Computed values

crystal & symmetry & theory & mean distance d$_{avg}$ of the 4 nearest atoms from the Sb site [Å] \\
\hline
In4N3Sb & Pm & r2SCAN & 2.715 \\